First-principles data

We ran r2SCAN+rVV10 shifted to the HSE06 gap on C6H8AgBF4N4 [P-1] and found that its RI (long-wavelength limit) is 1.64, its ion-clamped dielectric constant is 2.70, its refractive index at 589 nm is 1.67, its Δn (long-wavelength limit) is 0.146, its birefringence value (Δn) at λ = 589 nm is 0.158 and its ν_d is 37.